Formula & Symmetry & measured & Method & Result \\
\hline
tetragonal Ba5OS4 & I4, no. 79 & - & r²SCAN+rVV10 & CV at 50 K 100 J/(mol K); CV at 100 K 179 J/(mol K); CV at 200 K 227 J/(mol K); CV at 298 K 239 J/(mol K); CV at 600 K 247 J/(mol K); CV at 1000 K 248 J/(mol K) \\
hexagonal MgTa3B8 & P6/mmm, no. 191 & - & r2SCAN & energy above hull (E_hull) 81 meV per atom; cohesive energy Ec 6.86 eV atom⁻¹; total density of states (TDOS) at EF 0.24 per eV per atom; unenhanced Sommerfeld coefficient γ 6.7 mJ/(mol K²); ρ_calc 9.78 g/cm3; E_form (SOC) -0.599 eV atom⁻¹ \\
Fr2CrI6 & Fm-3m & - & r²SCAN+U+rVV10 & energy above hull (E_hull) 46 meV per atom; total density of states (TDOS) at EF 0.99 per eV per atom; unenhanced Sommerfeld coefficient γ 21.06 mJ/(mol K²); ρ_calc 5.63 g/cm3; E_form (SOC) -1.026 eV atom⁻¹ \\
cubic ScCuAgZn & F-43m, no. 216 & - & r2SCAN & energy above hull (E_hull) 87 meV per atom; cohesive energy Ec 3.27 eV atom⁻¹; total density of states (TDOS) at EF 0.57 per eV per atom; unenhanced Sommerfeld coefficient γ 5.36 mJ/(mol K²); ρ_calc 7.32 g/cm3 \\
orthorhombic Co6PtNi5 & Immm, no. 71 & - & PBEsol+DMFT & electronic specific heat coefficient 283.9 mJ/(mol K²) \\
rock-salt TiC & Fm-3m & Sommerfeld coefficient 0.51 mJ/(mol K²) (B1 (NaCl type)) & PBEsol+DMFT & electronic specific heat coefficient 0.680 mJ/(mol K²) \\
ErCrB4 & Pbam & - & r2SCAN & energy above hull (E_hull) 0.0 meV per atom; total density of states (TDOS) at EF 0.04 per eV per atom; unenhanced Sommerfeld coefficient γ 0.48 mJ/(mol K²); ρ_calc 7.54 g/cm3; net magnetisation without the 4f contribution 0.00 μB per formula unit \\
tetragonal BaSrF4 & P4/mmm, no. 123 & - & r2SCAN & vibrational entropy at 50 K 13.8 J/(mol K); vibrational entropy at 100 K 52.2 J/(mol K); vibrational entropy at 200 K 125.4 J/(mol K); vibrational entropy at 298 K 178.2 J/(mol K); vibrational entropy at 600 K 277.8 J/(mol K); vibrational entropy at 1000 K 353.4 J/(mol K) \\